1. tetragonal BiPaSb in No. 129: r2SCAN+rVV10 E_coh 4.54 eV atom⁻¹